With revTPSS, we obtain for hexagonal Laves phase LaOs2 a net moment per formula unit of 0.00 μB.
With r2SCAN meta-GGA, we obtain for Nb14 Ta1 V1 in No. 123 a net moment per formula unit of 0.00 μB.
Calculations on Mg3 Ni1 O4 in No. 221 with HSE06 hybrid DFT yield a net moment per formula unit of 0.00 μB.
With vdW-DF3-opt2, we obtain for HfSiTe3 in R-3 a net moment per formula unit of 0.00 μB.
Calculations on nickel oxalate in No. 14 with r²SCANh yield a net moment per formula unit of 0.00 μB.
With PW91, we obtain for Br6 K3 Mo1 in No. 225 (remark: another spin order may be lower) a net moment per formula unit of 3.0 μB.
Calculations on NaCrF4 in P2/m with DFT (PBEsol) (remark: another spin order may be lower) yield a net moment per formula unit of 3.0 μB.
Calculations on Ag1 Cu1 S2 Tl2 in No. 49 with r2SCAN meta-GGA yield a net moment per formula unit of 0.00 μB.
Calculations on Co2NiPt in Cmcm with r2SCAN meta-GGA yield a net moment per formula unit of 5.18 μB.
Calculations on Er1 Li1 S2 in No. 166 with rev-vdW-DF2 (remark: 4f moments left out) yield a net moment per formula unit of 0.00 μB.
Calculations on As2 Mg4 Te1 in No. 227 with HSEsol yield a net moment per formula unit of 0.00 μB.
With r²SCAN+rVV10, we obtain for RuTe2 in Pa-3 a net moment per formula unit of 0.00 μB.
With r2SCAN meta-GGA, we obtain for LiCrSe2 in P-3m1 a net moment per formula unit of 3.0 μB.
With r2SCAN meta-GGA, we obtain for V1 Zn1 Zr1 in No. 51 a net moment per formula unit of 0.00 μB.
Calculations on La2 Sc1 V1 in No. 25 with DFT (PBEsol) (remark: another spin order may be lower) yield a net moment per formula unit of 3.03 μB.
With SCAN, we obtain for manganese triiodide in No. 193 (remark: another spin order may be lower) a net moment per formula unit of 4.0 μB.
Calculations on Fe2 P2 U1 in No. 139 with r2SCAN meta-GGA yield a net moment per formula unit of 1.12 μB.
With r²SCAN+rVV10, we obtain for Pt1 S1 Se1 in No. 156 a net moment per formula unit of 0.00 μB.
With r²SCAN+rVV10, we obtain for fluorite cadmium fluoride a net moment per formula unit of 0.00 μB.
Calculations on Ce2 Cu1 Si3 in No. 191 with r2SCAN meta-GGA (remark: the magnetic order is undecided) yield a net moment per formula unit of 2.06 μB.
With r2SCAN meta-GGA, we obtain for In2 O7 Ti2 in No. 62 a net moment per formula unit of 0.00 μB.
With r2SCAN meta-GGA, we obtain for orthorhombic calcium zirconate in No. 62 a net moment per formula unit of 0.00 μB.
With r²SCAN+D4, we obtain for Nd1 Te5 in No. 62 (remark: 4f moments left out) a net moment per formula unit of 0.00 μB.
With r²SCAN+rVV10, we obtain for S3 V1 in No. 11 a net moment per formula unit of 0.11 μB.